DFT results

Crystal  Space group  measured  Method  Result
monoclinic SnGe2O6  C2/c  -  r²SCAN+rVV10  shear modulus 50 GPa; Young's modulus 120 GPa
tetragonal ScGeO  P4/nmm  -  r2SCAN  shear modulus 51.0 GPa; Young's modulus 132 GPa; Poisson ratio 0.30; density 4.73 g/cm³; hydrostatic bulk modulus 107 GPa; universal anisotropy index 2.6
monoclinic Ca8Gd15AuO32  C2/m  -  r2SCAN  shear modulus 40 GPa; Young's modulus 107 GPa
2H-TaTe2  P63/mmc  -  r²SCAN+D4  shear modulus 21 GPa; Young's modulus 52 GPa
trigonal SrMg5Sb4  P-3m1  -  r²SCAN+rVV10  shear modulus 22.3 GPa; Young's modulus 57.5 GPa; Poisson ratio 0.29; density 4.14 g/cm³; hydrostatic bulk modulus 44.8 GPa; universal anisotropy index 0.34
monoclinic Sr3CaNb2O9  P21/c  -  r2SCAN  shear modulus 68.9 GPa; Young's modulus 176 GPa; Poisson ratio 0.28; density 5.09 g/cm³; hydrostatic bulk modulus 131 GPa; universal anisotropy index 0.08
Ni8Sn  I4/mmm  -  r2SCAN  shear modulus 84.1 GPa; Young's modulus 221 GPa; Poisson ratio 0.31; density 9.47 g/cm³; hydrostatic bulk modulus 196 GPa; universal anisotropy index 0.81
monoclinic La8ZnGa2  C2/m  -  r2SCAN  shear modulus 9.9 GPa; Young's modulus 27.1 GPa; Poisson ratio 0.37; density 6.45 g/cm³; hydrostatic bulk modulus 33.2 GPa; universal anisotropy index 9.5
tetragonal Nb5Sb4  I4/m  -  r2SCAN  shear modulus 51 GPa; Young's modulus 132 GPa
monoclinic bismuth manganite  C2/c  BiMnO3 (perovskite): density 8.43 g/cm³ (from unit-cell volume)  r²SCAN+U  shear modulus 58.5 GPa; Young's modulus 148 GPa; Poisson ratio 0.27; density 8.30 g/cm³; hydrostatic bulk modulus 102 GPa; universal anisotropy index 0.44
orthorhombic Cu3NiPd2O6  Pmmm  -  r2SCAN  shear modulus 32 GPa; Young's modulus 90 GPa
tetragonal Ta4MoReN4  P4/mmm  -  r2SCAN  shear modulus 203 GPa; Young's modulus 509 GPa
D022-MgAl3  I4/mmm  -  PBEsol  shear modulus 34 GPa; Young's modulus 88 GPa
monoclinic CoInTiS3  P21/m  -  r2SCAN  shear modulus 22.0 GPa; Young's modulus 53.5 GPa; Poisson ratio 0.22; density 4.29 g/cm³; hydrostatic bulk modulus 26.0 GPa; universal anisotropy index 2.6
tetragonal La2MgAg3Al4  P-4m2  -  r2SCAN  shear modulus 35.8 GPa; Young's modulus 92.6 GPa; Poisson ratio 0.29; density 5.56 g/cm³; hydrostatic bulk modulus 74.6 GPa; universal anisotropy index 0.49
orthorhombic Sr3Ag11  Immm  -  PBEsol  shear modulus 21 GPa; Young's modulus 58 GPa